At the r2SCAN+rVV10 with HSE06 band edges level, P-3m1 BaMg2P2(10-11) on P63mc BeO(10-10) shows a valence band step from the substrate to the film of 4.54 eV and a conduction band step from the substrate to the film of -3.30 eV.
According to HSE06, CdZn2HgSeTe3 (Cm, no. 8) (ε_biax = +2% in the (001) plane) has a lowest zone-center optical phonon frequency (negative if imaginary) of 28.27 1/cm.
According to HISS, a two-dimensional (2D) nanosheet of Ta2WMoO11 (R3m, no. 160) (2 monolayers) has an electron effective mass of 0.60 m_e.
At the r2SCAN+rVV10 level, PtCoO2(0001)/Ca2Sn(100) (remark: this method failed a lab check: work of separation) shows a separation work of 4.11 J/m2.